DFT results

Calculations on the point defect O(N) in strontium nitride fluoride (Fd-3m) with r2SCAN with HSE06 band edges yield a PL FWHM (300 K, hole capture, initial charge -1) of 0.40 eV.
With r2SCAN+rVV10, we obtain for NbS2BrCl (P-1) an E_above_hull of 1 meV/atom, a crystal binding energy relative to isolated atoms of 4.29 eV atom⁻¹ and a ρ_calc of 3.91 g/cm3.
With DFT-r2SCAN, we obtain for AuSbO3 (C2/m) a G of 27.5 GPa, a Young's modulus of elasticity of 73.8 GPa, a lateral contraction ratio ν of 0.34, a ρ_calc of 7.87 g/cm3, a modulus of hydrostatic compression of 73.1 GPa and an elastic anisotropy (universal index) of 6.3.
With r2SCAN+rVV10, we obtain for Fm-3m Cu(100) on Pnma SrCO3(101) a shortest nearest-neighbor distance across the interface of 2.12 Å and an interface dipole of 1.45 eV.
Calculations on SrSi in contact with Ge (111) with r2SCAN with HSE06 band edges yield an n-type Schottky barrier height of 0.51 eV and a p-type Schottky barrier height of 0.14 eV.
With r2SCAN+rVV10, we obtain for C6H18Cl3InO3S3 (P-1) a H–C nearest-neighbor distance of 1.09 Å, an O–S nearest-neighbor distance of 1.53 Å, an In–O nearest-neighbor distance of 2.20 Å and an In–Cl nearest-neighbor distance of 2.46 Å.
Calculations on the point defect Er(Al) in Al2CS (I-42d) with r2SCAN with HSE06 band edges yield a non-4f unpaired-electron count for net charge +2 of 0.00, a non-4f unpaired-electron count for net charge +1 of 1 and a non-4f unpaired-electron count for net charge 0 of 0.00.
With DFT-r2SCAN, we obtain for Ca5In2As (I4/mcm) a net spin moment of 0.00 μB per atom.
With r2SCAN+rVV10, we obtain for the cubic BaZrO3 (100)/trigonal BaMg2P2 (10-11) interface a work of separation W_sep of 1.45 J/m2, a shortest nearest-neighbor distance across the interface of 2.12 Å and an interface dipole of -0.46 eV.
With r2SCAN+rVV10, we obtain for K2ZrI4Cl2 (C2/m) a Zr quadrupolar coupling magnitude of 39.0 MHz, a maximum zirconium nuclear quadrupole resonance (NQR) frequency of 11.7 MHz, a principal component of the electric field gradient at the iodine site of 17.9 ×10²¹ V/m², a quadrupole asymmetry parameter for iodine of 0.47, an I quadrupolar coupling magnitude of 297 MHz and a maximum iodine nuclear quadrupole resonance (NQR) frequency of 85.7 MHz.
Calculations on TaMnAl2 (P4mm) with DFT-r2SCAN yield an ω_p of 3.04 eV, an rms band velocity at the Fermi level of 3.34 ×10⁵ m/s, an electrical resistivity times electron MFP of 18.9 ×10⁻¹⁶ Ω m², a minimum unscreened plasma frequency of 2.44 eV, a maximum plasma frequency of 3.30 eV and a product of bulk resistivity and mean free path (ρ_0λ) along the optimal axis of 16.7 ×10⁻¹⁶ Ω m².
With DFT-HSE06, we obtain for the point defect F(O) in CaB5O8(OH)·H2O (P21/c) (site 4e at 0.21 0.07 0.07) a (-/+) level relative to the valence band maximum of 3.94 eV and a (-/+) level's depth below the conduction band minimum of 3.39 eV.
With DFT-r2SCAN, we obtain for Tb3Rh2Cd3 (P-62m) a bulk elastic modulus of 81 GPa.
Calculations on C24H38Cu4I6N4O4 (P-1) with r2SCAN+rVV10 yield an E_above_hull of 188 meV/atom, a crystal binding energy relative to isolated atoms of 4.31 eV atom⁻¹, a ρ_calc of 2.70 g/cm3 and a formation energy per atom including spin-orbit coupling of -0.186 eV atom⁻¹.
With DFT-r2SCAN, we obtain for Bi2Cu5B4O14 (P-1) (at 300 K) a median group speed of heat-conducting phonon modes of 2.0 km/s.
Calculations on the (100) surface plane of Ce3Ga (Pm-3m) (top layer half a layer of Ce, then CeGa) with DFT-r2SCAN yield a site-projected magnetic moment of the outermost Ce atoms of 0.95 Bohr magnetons.